First-principles data

* R-3m RbHoS2(10-14) on R3m InGaZnO4(11-20): r2SCAN+rVV10 work of separation 1.52 J/m^2, closest atomic contact across the interface 2.21 angstrom, interfacial dipole energy -1.47 eV